Computed values

DFT (r2SCAN) gives a (11-20) film of La6Co2Pd (about 14 Å thick ({10-10} on the underlying hexagonal axes), with Y for the outermost La) a N(E) within ~0.2 eV of EF of 1.019 states/eV per atom.